Compound & Symmetry & Method & Unit cell volume [Å³] & Number of atoms in the cell \\
\hline
half-Heusler MnNiSb & F-43m & r2SCAN & 204.4 & 12 \\